Simulation summary

PBE run on ordered Ge₀.₇Si₀.₃ (P1), neutral missing germanium atom (VGe) (site 6 of 7), calculated in a cell of 30 atoms finished: average outward displacement of the defect's nearest neighbors = -0.303 angstrom, largest displacement of a host atom = 0.346 angstrom